Calculated properties

Compound & Symmetry & Method & Result \\
\hline
LuYTl2Te3S & Pm & DFT (r2SCAN) & Lu-site bond length averaged over the 6 nearest neighbours 2.981 angstrom \\
KSnO(AsO4) & Pna21 & DFT (r2SCAN) & mean Bader basin volume V_Bader of K 20.6 Å3; mean Bader basin volume V_Bader of Sn 9.9 Å3; mean Bader basin volume V_Bader of As 7.7 Å3; mean Bader basin volume V_Bader of O 16.4 Å3 \\